We ran HISS on ScCu2O4 in I41/a, No. 88 and found that its electronic DOS in a window of about ±0.4 eV centered on the Fermi energy is 0.126 states/eV per atom, its spin polarization around the Fermi energy is 100 % and its largest single-site spin moment (m_max) is 0.517 Bohr magnetons.

When silicon-site titanium (TiSi) in B20 nickel monosilicide in P213, No. 198 (1 out of 16) is calculated with r2SCAN meta-GGA, the electronic DOS in a window of about ±0.4 eV centered on the Fermi energy is 0.398 states/eV per atom.

We ran DFT (PBEsol) on La4Bi3Te in P2/c, No. 13 ((100)-plane biaxial strain: +0.5%) and found that its electronic DOS in a window of about ±0.4 eV centered on the Fermi energy is 0.366 states/eV per atom, its energy difference ΔE with respect to the unstrained lattice is 0.390 meV/atom and its direction-averaged in-plane stress σip (positive for tension) is 0.356 GPa.

When Zr4TiHfN6 in P3m1, No. 156 is calculated with MS2, the electronic DOS in a window of about ±0.4 eV centered on the Fermi energy is 0.326 states/eV per atom.

When DyPd2In in Fm-3m is calculated with r2SCAN meta-GGA, the electronic DOS in a window of about ±0.4 eV centered on the Fermi energy is 1.453 states/eV per atom, the spin polarization around the Fermi energy is -66.25 % and the largest single-site spin moment (m_max) is 4.844 Bohr magnetons.

We ran r2SCAN meta-GGA on TiRh in Cmcm, No. 63 and found that its electronic DOS in a window of about ±0.4 eV centered on the Fermi energy is 0.903 states/eV per atom.

When Zr2WReS8 in Pmm2, No. 25 is calculated with r²SCAN+rVV10, the electronic DOS in a window of about ±0.4 eV centered on the Fermi energy is 0.360 states/eV per atom.

We ran DFT-LDA on Ni6CuAgSnPb11 in Pm, No. 6 and found that its electronic DOS in a window of about ±0.4 eV centered on the Fermi energy is 0.529 states/eV per atom.

We ran N12 on cubic perovskite BaNbO3 in Pm-3m and found that its electronic DOS in a window of about ±0.4 eV centered on the Fermi energy is 0.255 states/eV per atom.

We ran r2SCAN meta-GGA on a neutral iridium vacancy defect (VIr) (site 1 of 2) in Mg2Ir3Zn3 in Amm2, No. 38 (calculated in a cell of 24 atoms) and found that its electronic DOS in a window of about ±0.4 eV centered on the Fermi energy is 0.415 states/eV per atom.

We ran HSE06 hybrid DFT on Ni3Sn-type MoRh3 and found that its electronic DOS in a window of about ±0.4 eV centered on the Fermi energy is 0.609 states/eV per atom and its maximum zone-centre phonon frequency ω_max of the modelled cell is 238.3 cm-1.

When TiPdNi2Ge2 in P4mm, No. 99 is calculated with HSE06 hybrid DFT, the electronic DOS in a window of about ±0.4 eV centered on the Fermi energy is 0.375 states/eV per atom, the spin polarization around the Fermi energy is -9.61 % and the largest single-site spin moment (m_max) is 0.726 Bohr magnetons.

When a neutral Ta vacancy (next to 12 Co and 4 Ta) in Ta3WCo8 in P3m1 (36-atom cell) is calculated with HSE06 hybrid DFT, the electronic DOS in a window of about ±0.4 eV centered on the Fermi energy is 0.489 states/eV per atom, the spin polarization around the Fermi energy is -0.09 %, the total magnetic moment per cell is 48.34 Bohr magnetons and the largest single-site spin moment (m_max) is 2.115 Bohr magnetons.

When a neutral aluminum vacancy defect (VAl) in La3CuAl3Si2 in P31m, No. 157 (calculated in a cell of 27 atoms) is calculated with HSE03, the electronic DOS in a window of about ±0.4 eV centered on the Fermi energy is 0.390 states/eV per atom.

When strontium-site barium (BaSr) in SrPd2Ga5 in Immm, No. 71 (1 out of 4) is calculated with r2SCAN meta-GGA, the electronic DOS in a window of about ±0.4 eV centered on the Fermi energy is 0.301 states/eV per atom.

When Zr3TiSe2Te6 in P2/m, No. 10 ((001)-plane biaxial strain: +2%) is calculated with rVV10, the electronic DOS in a window of about ±0.4 eV centered on the Fermi energy is 0.398 states/eV per atom, the energy difference ΔE with respect to the unstrained lattice is 4.540 meV/atom and the direction-averaged in-plane stress σip (positive for tension) is 1.216 GPa.

We ran r2SCAN meta-GGA on a neutral nickel vacancy defect (VNi) (next to 2 Ca and 10 Ni) in CaNi8 in I4/mmm, No. 139 (calculated in a cell of 27 atoms) and found that its electronic DOS in a window of about ±0.4 eV centered on the Fermi energy is 1.090 states/eV per atom, its spin polarization around the Fermi energy is -72.12 %, its total magnetic moment per cell is 13.94 Bohr magnetons and its largest single-site spin moment (m_max) is 0.755 Bohr magnetons.

We ran DFT (PBEsol) on HfCoPdIn in F-43m and found that its electronic DOS in a window of about ±0.4 eV centered on the Fermi energy is 0.717 states/eV per atom.

We ran DFT (PBEsol) on La2Ru4SiGe3N2 in Amm2, No. 38 and found that its electronic DOS in a window of about ±0.4 eV centered on the Fermi energy is 0.519 states/eV per atom and its maximum zone-centre phonon frequency ω_max of the modelled cell is 887.6 cm-1.

When Sc2TiN3 in I4/mmm, No. 139 is calculated with TM, the electronic DOS in a window of about ±0.4 eV centered on the Fermi energy is 0.233 states/eV per atom.

When PdPtAuCu2 in Cm, No. 8 is calculated with HSE06 hybrid DFT, the electronic DOS in a window of about ±0.4 eV centered on the Fermi energy is 0.278 states/eV per atom.

When Sr2Ni2SnSi3 in Cm, No. 8 (uniaxial ε_[100] = +1.5%, ε⊥ = 0) is calculated with DFT (PBEsol), the electronic DOS in a window of about ±0.4 eV centered on the Fermi energy is 0.459 states/eV per atom, the energy difference ΔE with respect to the unstrained lattice is 1.607 meV/atom and the uniaxial stress σ (positive in tension) is 1.724 GPa.

We ran HSE06 hybrid DFT on Hf3Ta4TiSi4 in Amm2, No. 38 ((001)-plane biaxial strain: +1%) and found that its electronic DOS in a window of about ±0.4 eV centered on the Fermi energy is 0.417 states/eV per atom, its energy difference ΔE with respect to the unstrained lattice is 3.832 meV/atom and its direction-averaged in-plane stress σip (positive for tension) is 3.648 GPa.

When Lu3S4 in I-43d, No. 220 is calculated with DFT (PBEsol), the electronic DOS in a window of about ±0.4 eV centered on the Fermi energy is 0.527 states/eV per atom.